Simulation summary

1. InGaAsP (P1, No. 1): rVV10 (remark: doubtful: it includes the strain energy of another functional's geometry) mixing enthalpy with respect to Cmmm InGaP$_2$ and Cmmm InGaAs$_2$ 5.807 meV per atom